hybrid DFT (HSE06) run on CaCu₃HfTc₃O₁₂ (R-3) finished: ΔEf = -1.79 eV per atom